Formula; Space group; Case; lab value; Method; Remark; Result
AlRu₂Ta; P4/mmm; -; -; GGA-PBEsol; -; "lowest Γ-point phonon frequency excluding acoustic modes (imaginary reported as negative) 138.3 1/cm; ab-plane electron-phonon resistivity at 300 K 8.152 μΩ-cm; 300 K lattice-scattering resistivity along c 25.58 μΩ-cm; EPC constant λ 0.189; electron MFP at 300 K 34.20 nm"
InGaB₂O₆; R3̄; -; -; r²SCAN+rVV10; -; average electron effective mass 0.50 m_0
SnCo; Pm3̄m; -; -; r²SCAN; doubtful; average Fermi velocity 6.486 10⁵ m/s
ordered In₀.₅Ga₀.₅Bi; P4̄m2; -; -; GGA-PBEsol; doubtful: it includes the strain energy of another functional's geometry; ΔHf 0.0 eV atom⁻¹
Ta₂Li₄O₅; Pmma; -; -; r²SCAN+rVV10; -; "mass density 6.94 g/cm³; formation energy with respect to competing phases 146 meV per atom; cohesive energy Ec 5.76 eV atom⁻¹"
CdCl2-type MgCl₂; -; -; density = 2.333 g/cm³ (hexagonal, calculated from X-ray cell); r²SCAN+rVV10; -; "mass density 2.39 g/cm³; formation energy with respect to competing phases -1062 meV per atom"
La₂Sr₃Ge₃; P6₃/mcm; -; -; r²SCAN; -; calculated band gap 0.0 eV
SnCaSb₂Br₄; P2₁/m; -; -; r²SCAN+rVV10; -; "mh* along the heaviest direction 26.75 m_0; splitting between the top two valence bands at the VBM 0.31 eV; minimum energy separation to the next conduction band for states near the CBM 0.16 eV; minimum splitting between the top two valence bands near the VBM 0.29 eV; mean in-plane effective mass of electrons me* 0.28 m_0"
CaNi2Si2; I4/mmm; -; -; DFT-LDA; -; mean density of states in a window of roughly ±0.2 eV centred on EF 0.565 states/eV per atom
IrCs₄SbCl₁₂; P4/mmm; -; -; r²SCAN+rVV10; the magnetic order is undecided; net magnetization 0.0 μ_B/atom
WC-type MoP; -; at a pressure of 4 GPa; -; GGA-PBEsol; -; "mean density of states in a window of roughly ±0.2 eV centred on EF 0.370 states/eV per atom; average Fermi velocity 6.496 10⁵ m/s; free-carrier plasma energy averaged over all directions 5.648 eV; ħω_p,ab 5.342 eV; c-axis Drude plasma frequency 6.214 eV; ⟨ρλ⟩ (orientational average) 10.94 10⁻¹⁶ Ω m²"
CrSr₂SbO₆; C2/m; -; -; r²SCAN; -; "energy liberated on incorporation of CO₂ 1.71 eV per molecule; gravimetric CO₂ uptake in the first step 9.9 %"